DFT results

1. HgSe (P63/m): r2SCAN+rVV10 theoretical band gap with spin-orbit coupling 0.00 eV; vs lab value: HgSe (F-43m): band gap 0.0 eV (zero-gap material)
2. RhSbSe (No. 198), N dopant on a Se site (NSe), in the growth regime where the defect forms most readily: r2SCAN with HSE06 band edges formation energy with Fermi level in mid gap 3.93 eV
3. Pd7Sc (No. 225): r²SCAN colour CIELAB (L*) 80, colour CIELAB (a*) 1, colour CIELAB (b*) 1, colour CIELAB (C*) 1
4. SrSn2As2 (R-3m): rev-vdW-DF2 exfoliation energy 34.8 meV/Å²
5. Hf11N12 (No. 2), interstitial Si atom (Si_{i}): r²SCAN volume that one added Si atom takes up 0.5 Å³, change of the cell's net moment with one Si atom added 0.00 μB
6. amorphous Al49Si28Hf23 oxide: r2SCAN+rVV10 (remark: a learned potential made the glass) harmonic heat capacity (100 K) 0.172 J/(g K), harmonic heat capacity (150 K) 0.277 J/(g K), harmonic heat capacity (200 K) 0.367 J/(g K), harmonic heat capacity (250 K) 0.440 J/(g K), harmonic heat capacity (300 K) 0.498 J/(g K), harmonic heat capacity (400 K) 0.580 J/(g K)
7. Ca2AgScTe4 (P2/m): HSE06 with spin–orbit coupling undoped Seebeck coefficient (600 K) -32 μV/K, undoped Seebeck coefficient (900 K) -60 μV/K
8. LaCe2AcN4 (P2/m): r²SCAN states at the Fermi level 0.59 per eV per atom
9. CoO48W7Y16 (No. 1): r2SCAN0 (remark: the magnetic order is undecided) largest atomic moment 0.80 μB, magnetisation 0.04 T
10. BiO3Rh (No. 62), (010) surface, terminated by half a layer of BiO over O: r²SCAN outer atoms move out from slab middle (Bi) -0.28 Å, outer atoms move out from slab middle (O) -0.09 Å
11. Li3Sr2Sn5 (Ibam): r²SCAN volume 26.0 Å³/atom
12. Mg4RhPd2Ag (R-3m), +2% biaxial strain in the (0001) plane: vdW-DF-C09 density of states within about 0.2 eV of the Fermi level 0.416 states/eV per atom
13. Cu3Se2Te2V (No. 35): r²SCAN (remark: signs depend on the cell's orientation) Pockels coefficient (r51) -1.00 pm/V, Pockels coefficient (r33) 0.58 pm/V, Pockels coefficient (r13) -0.30 pm/V, Pockels coefficient (r42) -0.28 pm/V, Pockels coefficient (r23) -0.03 pm/V
14. MgCdGe2As4 (I-4), Ge on Mg's site: r2SCAN+rVV10 with HSE06 band edges zero phonon line (hole capture at charge +1) 0.64 eV, relaxation energy (hole capture at charge +1) 0.23 eV, mean phonon energy (hole capture at charge +1) 21 meV, lower bound on the Huang Rhys factor (hole capture at charge +1) 11.3, classical barrier to nonradiative capture (hole capture at charge +1) 0.18 eV, emission peak if radiative (hole capture at charge +1) 0.41 eV
15. NbRbTe3 (No. 36): LDA (remark: doubtful: it includes the strain energy of another functional's geometry) formation energy -0.61 eV/atom
16. CsGdTe3Zn (No. 63): PBE+D3 formation energy -1.09 eV/atom
17. SSbTe2Y4 (No. 10): r2SCAN+rVV10 plasma frequency 3.22 eV, rms Fermi velocity 5.05 ×10⁵ m/s, resistivity times mean free path 25.6 ×10⁻¹⁶ Ω m², lowest plasma frequency 2.64 eV, highest plasma frequency 3.65 eV, resistivity times mean free path along best axis 20.1 ×10⁻¹⁶ Ω m²
18. tetragonal AgGaSe2(101) covered by tetragonal MgGeP2(101), coincidence cell 3: r2SCAN+rVV10 with HSE06 band edges (remark: this method missed its lab check) conduction offset (film less substrate) 0.58 eV
19. amorphous Hf48Sc23Al19La10 oxide: r2SCAN+rVV10 (remark: a learned potential made the glass) density 6.89 g/cm³
20. ordered K0.2Na0.8Cl (No. 166): r²SCAN nearest neighbours (Na–Cl) 2.82 Å, nearest neighbours (K–Cl) 3.07 Å
21. BaNb2O11P2 (No. 167): r²SCAN mean Bader charge (Ba) 1.72 e, mean Bader charge (Nb) 2.97 e, mean Bader charge (P) 3.89 e, mean Bader charge (O) -1.40 e
22. Ba3Rh2Zn7 (No. 139): r²SCAN shear modulus 16 GPa, Young's modulus 42 GPa
23. χ-Co3W, -3% strain along the [0001] axis, no transverse cell relaxation: PBEsol lowest optical phonon at the zone centre (negative if imaginary) 112.2 cm⁻¹
24. RuSi2Y3 (No. 62): r²SCAN states at the Fermi level 0.51 per eV per atom